Calculations on Zn2Ge2AsP3 (space group C2) with HSE06 yield a calculated lowest direct bandgap of 1.94 eV, a calculated band-gap energy (incl. SOC) of 1.80 eV, a density ρ of 4.44 g/cm³ and an energy relative to competing phases of 4 meV atom⁻¹.